{"compound": "WSi2C3", "space_group": "P3m1", "method": "GGA-PBEsol", "cell volume V [Å³]": 66.70, "number of formula units Z": 1}
{"compound": "Pd3La7", "space_group": "P63mc, no. 186", "method": "r²SCAN", "volume of the conventional unit cell (20 atoms) [Å³]": 616.0}
{"compound": "Si11C", "space_group": "Pm, no. 6", "method": "GFN1-xTB (tight binding)", "unit-cell volume [Å³]": 239.8, "number of formula units Z": 1}
{"compound": "Be4IrZr", "space_group": "F-43m, no. 216", "method": "r²SCAN", "cell volume V [Å³]": 265.4, "number of atoms in the cell": 24}
{"compound": "BiIn3Te2", "space_group": "I4/mmm, no. 139", "method": "vdW-DF3-opt1", "cell volume (12 atoms) [Å³]": 358.6}
{"compound": "Ru2Si", "space_group": "Fm-3m, no. 225", "method": "TM", "volume of the unit cell (Z = 4) [Å³]": 173.9}
{"compound": "Li2SOH2", "space_group": "Pmn21, no. 31", "method": "SevenNet-l3i5 (machine-learned potential)", "remark": "doubtful: it relaxed to a cell whose proportions differ from the given one's by over 8%", "cell volume [Å³]": 139.5, "number of atoms in the cell": 12}
{"compound": "CuLi5S3", "space_group": "C2/c, no. 15", "method": "r²SCAN", "unit cell volume [Å³]": 536.4, "number of atoms in the cell": 36, "volume per atom [Å³]": 14.90}
{"compound": "Ca2Co2BSi", "space_group": "Immm", "method": "GGA-PBEsol", "cell volume V [Å³]": 208.3, "number of formula units Z": 2}
{"compound": "wurtzite HgTe", "space_group": "P63mc", "method": "GGA-PBE", "volume of the unit cell (Z = 2) [Å³]": 147.2}
{"compound": "Sn4Rh5Hf4", "space_group": "P-43m, no. 215", "method": "r²SCAN", "cell volume (13 atoms) [Å³]": 253.9}
{"compound": "ScZnRbTe3", "space_group": "Cmcm, no. 63", "method": "r2SCAN+rVV10", "conventional cell volume [Å³]": 762.0, "number of formula units Z": 4, "volume per atom [Å³]": 31.75}
{"compound": "MoPbF6", "space_group": "R-3m, no. 166", "method": "PET-OMat-S (machine-learned potential)", "cell volume (hexagonal axes) [Å³]": 352.8, "number of atoms in the cell": 24}
{"compound": "RuSi2", "space_group": "Fm-3m, no. 225", "method": "PW91", "unit cell volume (Z = 4) [Å³]": 186.7, "volume per atom [Å³]": 15.56}
{"compound": "AlGaAu", "space_group": "R-3m, no. 166", "method": "GGA-PBEsol", "conventional cell volume (hexagonal axes) [Å³]": 330.4, "number of atoms in the cell": 18, "volume per atom [Å³]": 18.36}
{"compound": "Ni3Ru3IrMo", "space_group": "P-4m2, no. 115", "method": "LDA", "cell volume V (8 atoms) [Å³]": 98.77}
{"compound": "barium diselenide", "space_group": "C2/c, no. 15", "method": "r2SCAN+rVV10", "volume of the unit cell [Å³]": 395.5, "number of atoms in the cell": 12}
{"compound": "MgSr", "space_group": "Pm-3m, no. 221", "method": "PET-OMAD-S (machine-learned potential)", "unit cell volume [Å³]": 70.16, "number of formula units Z": 1}
{"compound": "MnPd3", "space_group": "P63/mmc", "method": "HSE06", "volume of the conventional unit cell [Å³]": 121.6, "number of atoms in the cell": 8}
{"compound": "L21 SnZrCo2", "method": "r²SCAN", "cell volume [Å³]": 245.4, "number of formula units Z": 4}
{"compound": "sylvanite AuAgTe4", "method": "PBE0", "unit cell volume [Å³]": 355.9, "number of atoms in the cell": 12}
{"compound": "Ga7Pt3", "space_group": "Im-3m, no. 229", "method": "r²SCAN", "cell volume V [Å³]": 680.8, "number of formula units Z": 4}
{"compound": "WRe4Ta2", "space_group": "C2/m, no. 12", "method": "GGA-PBEsol", "volume of the conventional unit cell [Å³]": 217.3, "number of atoms in the cell": 14}
{"compound": "MgAl2GeO6", "space_group": "P-3m1", "method": "r2SCAN+D3(BJ)", "volume of the unit cell (10 atoms) [Å³]": 103.6}